{"compound": "AgCoS₂", "space_group": "P6₃/mmc", "system": "absolute temperature 300 K", "method": "r²SCAN", "frequency at 50% cumulative lattice thermal conductivity for 100 nm grains [cm-1]": 133, "frequency at 90% cumulative lattice thermal conductivity for 100 nm grains [cm-1]": 256}
{"compound": "BaMn(SeO₄)₂", "space_group": "R-3", "system": "absolute temperature 600 K", "method": "r²SCAN+U", "frequency at 50% cumulative lattice thermal conductivity for 100 nm grains [cm-1]": 54, "frequency at 90% cumulative lattice thermal conductivity for 100 nm grains [cm-1]": 173}
{"compound": "AuAsSe", "space_group": "Cm", "system": "absolute temperature 300 K", "method": "r²SCAN+rVV10", "frequency at 50% cumulative lattice thermal conductivity for 100 nm grains [cm-1]": 53, "frequency at 90% cumulative lattice thermal conductivity for 100 nm grains [cm-1]": 86}
{"compound": "double perovskite Eu₂HoTaO₆", "system": "absolute temperature 300 K", "method": "r²SCAN", "frequency at 50% cumulative lattice thermal conductivity for 100 nm grains [cm-1]": 62, "frequency at 90% cumulative lattice thermal conductivity for 100 nm grains [cm-1]": 203}
{"compound": "GdGaGe2O7", "space_group": "P21/c", "system": "at 600 K", "method": "r²SCAN", "frequency at 50% cumulative lattice thermal conductivity for 100 nm grains [cm-1]": 60, "frequency at 90% cumulative lattice thermal conductivity for 100 nm grains [cm-1]": 181}
{"compound": "Ba₂Cu₃O₅", "space_group": "Cmmm", "system": "absolute temperature 600 K", "method": "r²SCAN", "frequency at 50% cumulative lattice thermal conductivity for 100 nm grains [cm-1]": 80, "frequency at 90% cumulative lattice thermal conductivity for 100 nm grains [cm-1]": 259}
{"compound": "In2S3", "space_group": "Cmc21", "system": "at 300 K", "method": "r²SCAN+rVV10", "frequency at 50% cumulative lattice thermal conductivity for 100 nm grains [cm-1]": 51, "frequency at 90% cumulative lattice thermal conductivity for 100 nm grains [cm-1]": 100}
{"compound": "Cr₅Ge₃", "space_group": "I4/mcm", "system": "absolute temperature 300 K", "method": "r²SCAN", "frequency at 50% cumulative lattice thermal conductivity for 100 nm grains [cm-1]": 86, "frequency at 90% cumulative lattice thermal conductivity for 100 nm grains [cm-1]": 198}
{"compound": "NbOI₃", "space_group": "C2", "system": "absolute temperature 300 K", "method": "r²SCAN+rVV10", "frequency at 50% cumulative lattice thermal conductivity for 100 nm grains [cm-1]": 85, "frequency at 90% cumulative lattice thermal conductivity for 100 nm grains [cm-1]": 710}
{"compound": "ordered Cs₁.₅Rb₀.₅KBi", "space_group": "P3m1", "system": "absolute temperature 300 K", "method": "r²SCAN+rVV10", "frequency at 50% cumulative lattice thermal conductivity for 100 nm grains [cm-1]": 22, "frequency at 90% cumulative lattice thermal conductivity for 100 nm grains [cm-1]": 47}
{"compound": "Sm₃GaO₆", "space_group": "Cmc2₁", "system": "absolute temperature 300 K", "method": "r²SCAN", "frequency at 50% cumulative lattice thermal conductivity for 100 nm grains [cm-1]": 64, "frequency at 90% cumulative lattice thermal conductivity for 100 nm grains [cm-1]": 183}
{"compound": "Al₂Se₃", "space_group": "Imm2", "system": "absolute temperature 300 K", "method": "r²SCAN+rVV10", "frequency at 50% cumulative lattice thermal conductivity for 100 nm grains [cm-1]": 69, "frequency at 90% cumulative lattice thermal conductivity for 100 nm grains [cm-1]": 129}
{"compound": "Nd₂SiO₄Se", "space_group": "Pbcm", "system": "absolute temperature 300 K", "method": "r²SCAN", "frequency at 50% cumulative lattice thermal conductivity for 100 nm grains [cm-1]": 72, "frequency at 90% cumulative lattice thermal conductivity for 100 nm grains [cm-1]": 315}
{"compound": "Ca₃MoN₄", "space_group": "Pmn2₁", "system": "absolute temperature 600 K", "method": "r²SCAN", "frequency at 50% cumulative lattice thermal conductivity for 100 nm grains [cm-1]": 84, "frequency at 90% cumulative lattice thermal conductivity for 100 nm grains [cm-1]": 199}
{"compound": "Zn₂PtO₄", "space_group": "Imma", "system": "absolute temperature 600 K", "method": "r²SCAN", "frequency at 50% cumulative lattice thermal conductivity for 100 nm grains [cm-1]": 74, "frequency at 90% cumulative lattice thermal conductivity for 100 nm grains [cm-1]": 231}
{"compound": "HoNiSb", "space_group": "F-43m", "system": "at 300 K", "method": "r²SCAN", "frequency at 50% cumulative lattice thermal conductivity for 100 nm grains [cm-1]": 85, "frequency at 90% cumulative lattice thermal conductivity for 100 nm grains [cm-1]": 147}
{"compound": "Na2Ba2UO2S4", "space_group": "P-1", "system": "at 300 K", "method": "r²SCAN", "frequency at 50% cumulative lattice thermal conductivity for 100 nm grains [cm-1]": 42, "frequency at 90% cumulative lattice thermal conductivity for 100 nm grains [cm-1]": 300}
{"compound": "Si₃As₄", "space_group": "P-43m", "system": "absolute temperature 600 K", "method": "r²SCAN", "frequency at 50% cumulative lattice thermal conductivity for 100 nm grains [cm-1]": 81, "frequency at 90% cumulative lattice thermal conductivity for 100 nm grains [cm-1]": 166}
{"compound": "MgCrF₄", "space_group": "C2/c", "system": "absolute temperature 300 K", "method": "r²SCAN+U", "frequency at 50% cumulative lattice thermal conductivity for 100 nm grains [cm-1]": 89, "frequency at 90% cumulative lattice thermal conductivity for 100 nm grains [cm-1]": 320}
{"compound": "MnRhTeO₆", "space_group": "P-31c", "system": "absolute temperature 600 K", "method": "r²SCAN+U", "frequency at 50% cumulative lattice thermal conductivity for 100 nm grains [cm-1]": 91, "frequency at 90% cumulative lattice thermal conductivity for 100 nm grains [cm-1]": 224}